Within r2SCAN meta-GGA, Al2 As3 Ga1 [I4̄m2, No. 119] ((110) biaxial strain, ε = -2.4%) is found to have a min. optical phonon freq. at Γ (imag. as negative) of 84.41 cm^-1, a lattice thermal conductivity (κ_xx + κ_yy + κ_zz)/3 at 300 K of 47.01 W/(m K), a lattice thermal conductivity κ_⊥ (normal to c) at 300 K of 51.72 W/(m K) and a mean phonon thermal conductivity κ_ph at 300 K, excluding phonon-isotope scattering of 47.60 W/(m K). La1 Mg2 Ni9 [R3̄m, No. 166] was studied in r²SCAN+SOC, where its orbital moment of La for c-axis magnetisation equals -0.004 Bohr magnetons.